Q: What does r2SCAN + spin-orbit coupling give for holes in Mg6Bi2AsN (Fm-3m) (remark: The undoped crystal's own electrons and holes change the coefficient by 10 μV/K or more up to 10¹⁸ per cm³ at 600 K and up to 10¹⁹ at 900 K, and the second set's often at heavier doping and lower temperature too. Those values, of which some even have their sign reversed, hang on the gap, and on giving electrons and holes the same relaxation time. r2SCAN usually makes a gap too narrow. HSE06 gives these bands a gap of 0.39 eV)?
A: The (PF/τ)_max (300 K, abs(S) ≥ 100 μV/K) is 4.5 ×10¹⁰ W/(m K² s) and the (PF/τ)_max (600 K, abs(S) ≥ 100 μV/K) is 23 ×10¹⁰ W/(m K² s).

Q: What does HSE06 + spin-orbit coupling give for hole carriers in triclinic Cl₂NbSe₂ (P1̄, no. 2)?
A: The max. power factor/τ (T = 300 K) is 9.9 ×10¹⁰ W/(m K² s), the max. power factor/τ (T = 600 K) is 16 ×10¹⁰ W/(m K² s) and the max. power factor/τ (T = 900 K) is 16 ×10¹⁰ W/(m K² s).

Q: What does HSE06 + spin-orbit coupling give for hole carriers in trigonal As₂Mg₂Sr (P3̄m1, no. 164)?
A: The (PF/τ)_max (600 K, abs(S) ≥ 100 μV/K) is 20 ×10¹⁰ W/(m K² s).